Simulation summary

At the r²SCAN+U+rVV10 level, AgFeCl₃ [C2/m] shows a hole density of states mass of 18 m_e, an effective density of valence states at 300 K of 1.9e+21 per cm³ and a distance to the next valence band of its spin of 0.00 eV.